First-principles data

| crystal | symmetry | theory | optical reflectivity R at 450 nm [%] | optical reflectivity R at 550 nm [%] | optical reflectivity R at 633 nm [%] | optical reflectivity R at 650 nm [%] |
|---|---|---|---|---|---|---|
| AlPd6Sr2Si | C2/m | DFT (r2SCAN) | 54 | 49 | 50 | 51 |